When SbSiTe₃ in R3̄, no. 148 is calculated with r2SCAN+rVV10, the electrons per atom (filled shells, Te 5p) is 4.2 and the band centre from the valence band top (filled shells, Te 5p) is -2.90 eV.

When AuSr₈As₅ in I4̄, no. 82 is calculated with r2SCAN+rVV10, the electrons per atom (filled shells, Au 5d) is 9.9, the band centre from the valence band top (filled shells, Au 5d) is -4.15 eV, the electrons per atom (filled shells, As 4s) is 1.8, the band centre from the valence band top (filled shells, As 4s) is -9.06 eV, the electrons per atom (filled shells, As 4p) is 4.9 and the band centre from the valence band top (filled shells, As 4p) is -0.97 eV.

We ran r2SCAN+U on Nb₂Cr₃Mn₃O₁₆ in P1, no. 1 and found that its electrons per atom (filled shells, Mn 3d) is 4.8, its band centre from the valence band top (filled shells, Mn 3d) is -4.59 eV, its electrons per atom (filled shells, Cr 3d) is 4.0, its band centre from the valence band top (filled shells, Cr 3d) is -2.66 eV, its electrons per atom (filled shells, Nb 4d) is 2.5 and its band centre from the valence band top (filled shells, Nb 4d) is -4.80 eV.

We ran r²SCAN on RhCoSc₂ in P4/mmm, no. 123 and found that its electrons per atom (filled shells, Sc 3d) is 1.9, its band centre from the Fermi level (filled shells, Sc 3d) is -2.09 eV, its electrons per atom (filled shells, Co 3d) is 7.9, its band centre from the Fermi level (filled shells, Co 3d) is -1.78 eV, its electrons per atom (filled shells, Rh 4d) is 8.4 and its band centre from the Fermi level (filled shells, Rh 4d) is -2.70 eV.

When C₆H₂K₂N₂O₄ in Pnma, no. 62 is calculated with r2SCAN+rVV10, the electrons per atom (filled shells, K 3p) is 6.0, the band centre from the valence band top (filled shells, K 3p) is -11.09 eV, the electrons per atom (filled shells, C 2p) is 2.4, the band centre from the valence band top (filled shells, C 2p) is -5.47 eV, the electrons per atom (filled shells, O 2p) is 4.8 and the band centre from the valence band top (filled shells, O 2p) is -2.33 eV.

We ran r²SCAN on Mg3Pd12Sn in P4/mmm and found that its electrons per atom (filled shells, Pd 4d) is 9.4, its band centre from the Fermi level (filled shells, Pd 4d) is -2.58 eV, its electrons per atom (filled shells, Sn 5s) is 1.4, its band centre from the Fermi level (filled shells, Sn 5s) is -7.49 eV, its electrons per atom (filled shells, Sn 5p) is 2.4 and its band centre from the Fermi level (filled shells, Sn 5p) is -4.24 eV.

When RuMn₈Mo₃ in P3m1, no. 156 is calculated with r²SCAN, the electrons per atom (filled shells, Mo 4d) is 5.4, the band centre from the Fermi level (filled shells, Mo 4d) is -2.34 eV, the electrons per atom (filled shells, Mn 3d) is 5.7, the band centre from the Fermi level (filled shells, Mn 3d) is -2.80 eV, the electrons per atom (filled shells, Ru 4d) is 7.4 and the band centre from the Fermi level (filled shells, Ru 4d) is -2.59 eV.

When GaAgSr₄ in C2/c, no. 15 is calculated with r²SCAN, the electrons per atom (filled shells, Ag 4d) is 9.9, the band centre from the Fermi level (filled shells, Ag 4d) is -5.04 eV, the electrons per atom (filled shells, Ga 4s) is 1.7, the band centre from the Fermi level (filled shells, Ga 4s) is -5.65 eV, the electrons per atom (filled shells, Ga 4p) is 3.6 and the band centre from the Fermi level (filled shells, Ga 4p) is -0.91 eV.

We ran r²SCAN on In7Bi in Fm-3m and found that its electrons per atom (filled shells, In 5s) is 1.4, its band centre from the Fermi level (filled shells, In 5s) is -4.43 eV, its electrons per atom (filled shells, In 5p) is 1.6, its band centre from the Fermi level (filled shells, In 5p) is -3.63 eV, its electrons per atom (filled shells, Bi 6s) is 1.8 and its band centre from the Fermi level (filled shells, Bi 6s) is -10.67 eV.

When In₃Pd₂IrY₃ in P6̄2m, no. 189 is calculated with r²SCAN, the electrons per atom (filled shells, In 5s) is 1.1, the band centre from the Fermi level (filled shells, In 5s) is -5.93 eV, the electrons per atom (filled shells, In 5p) is 2.2 and the band centre from the Fermi level (filled shells, In 5p) is -2.62 eV.

When NpNaSe₂ in R3̄m, no. 166 is calculated with r2SCAN+rVV10, the electrons per atom (filled shells, Np 6d) is 1.9, the electrons per atom (filled shells, Np 5f) is 4.2, the band centre from the valence band top (filled shells, Np 5f) is -0.78 eV, the electrons per atom (filled shells, Se 4p) is 4.7 and the band centre from the valence band top (filled shells, Se 4p) is -3.05 eV.

When Cu₄Pd₄Ni in I4/mmm, no. 139 is calculated with r²SCAN, the electrons per atom (filled shells, Ni 3d) is 8.7, the band centre from the Fermi level (filled shells, Ni 3d) is -1.93 eV, the electrons per atom (filled shells, Pd 4d) is 9.4, the band centre from the Fermi level (filled shells, Pd 4d) is -2.71 eV, the electrons per atom (filled shells, Cu 3d) is 9.8 and the band centre from the Fermi level (filled shells, Cu 3d) is -2.38 eV.

We ran r²SCAN on La4Pt3Si in Pmm2 and found that its electrons per atom (filled shells, La 5d) is 2.1, its band centre from the Fermi level (filled shells, La 5d) is -2.48 eV, its electrons per atom (filled shells, La 4f) is 0.2, its band centre from the Fermi level (filled shells, La 4f) is -2.15 eV, its electrons per atom (filled shells, Pt 5d) is 8.9 and its band centre from the Fermi level (filled shells, Pt 5d) is -3.43 eV.

When Ga₈PtSc₂ in P4/mmm, no. 123 is calculated with r²SCAN, the electrons per atom (filled shells, Ga 4p) is 2.1 and the band centre from the Fermi level (filled shells, Ga 4p) is -4.08 eV.

When Cs3GaSn4 in Pmmn is calculated with r²SCAN, the electrons per atom (filled shells, Cs 5p) is 5.9, the band centre from the Fermi level (filled shells, Cs 5p) is -10.34 eV, the electrons per atom (filled shells, Ga 4s) is 1.2, the band centre from the Fermi level (filled shells, Ga 4s) is -6.46 eV, the electrons per atom (filled shells, Ga 4p) is 2.3 and the band centre from the Fermi level (filled shells, Ga 4p) is -3.09 eV.

We ran r²SCAN on AgAu5 in Cmmm and found that its electrons per atom (filled shells, Ag 4d) is 9.9, its band centre from the Fermi level (filled shells, Ag 4d) is -4.58 eV, its electrons per atom (filled shells, Au 5d) is 9.8 and its band centre from the Fermi level (filled shells, Au 5d) is -4.29 eV.

We ran r²SCAN on Bi₂Pt₃S₂ in I2₁3, no. 199 and found that its electrons per atom (filled shells, S 3p) is 4.5 and its band centre from the Fermi level (filled shells, S 3p) is -4.46 eV.

When VLuO₃ perovskite is calculated with r2SCAN+U, the electrons per atom (filled shells, Lu 5d) is 1.2, the band centre from the valence band top (filled shells, Lu 5d) is -5.03 eV, the electrons per atom (filled shells, Lu 4f) is 14, the band centre from the valence band top (filled shells, Lu 4f) is -3.99 eV, the electrons per atom (filled shells, V 3d) is 3.1 and the band centre from the valence band top (filled shells, V 3d) is -2.62 eV.

When AlRh₄Mg₂Si in P4/mmm, no. 123 is calculated with r²SCAN, the electrons per atom (filled shells, Rh 4d) is 8.6, the band centre from the Fermi level (filled shells, Rh 4d) is -2.81 eV, the electrons per atom (filled shells, Al 3p) is 2.3, the band centre from the Fermi level (filled shells, Al 3p) is -3.75 eV, the electrons per atom (filled shells, Si 3p) is 2.9 and the band centre from the Fermi level (filled shells, Si 3p) is -4.55 eV.

We ran r²SCAN on Co₂NbScSb₂ in Pmn2₁, no. 31 and found that its electrons per atom (filled shells, Sc 3d) is 2.0, its band centre from the valence band top (filled shells, Sc 3d) is -1.81 eV, its electrons per atom (filled shells, Nb 4d) is 4.3, its band centre from the valence band top (filled shells, Nb 4d) is -2.39 eV, its electrons per atom (filled shells, Co 3d) is 8.0 and its band centre from the valence band top (filled shells, Co 3d) is -1.48 eV.

We ran r2SCAN+U on Sr2CePuO6 in P21/c and found that its electrons per atom (filled shells, Ce 5d) is 1.5, its band centre from the valence band top (filled shells, Ce 5d) is -3.35 eV, its electrons per atom (filled shells, Ce 4f) is 0.9, its band centre from the valence band top (filled shells, Ce 4f) is -2.00 eV, its electrons per atom (filled shells, Pu 6d) is 1.5 and its band centre from the valence band top (filled shells, Pu 6d) is -3.35 eV.

When C4H10O in P1 is calculated with r2SCAN+rVV10, the electrons per atom (filled shells, C 2p) is 3.1, the band centre from the valence band top (filled shells, C 2p) is -3.70 eV, the electrons per atom (filled shells, H 1s) is 0.7, the band centre from the valence band top (filled shells, H 1s) is -4.06 eV, the electrons per atom (filled shells, O 2p) is 4.8 and the band centre from the valence band top (filled shells, O 2p) is -3.01 eV.

We ran r²SCAN on Cu₂CaGeSi in I4mm, no. 107 and found that its electrons per atom (filled shells, Cu 3d) is 9.7, its band centre from the Fermi level (filled shells, Cu 3d) is -3.48 eV, its electrons per atom (filled shells, Ge 4s) is 1.5, its band centre from the Fermi level (filled shells, Ge 4s) is -8.90 eV, its electrons per atom (filled shells, Ge 4p) is 3.6 and its band centre from the Fermi level (filled shells, Ge 4p) is -3.04 eV.

When La₂OI₃ in C2/m, no. 12 is calculated with r2SCAN+rVV10, the electrons per atom (filled shells, I 5p) is 5.2 and the band centre from the valence band top (filled shells, I 5p) is -3.69 eV.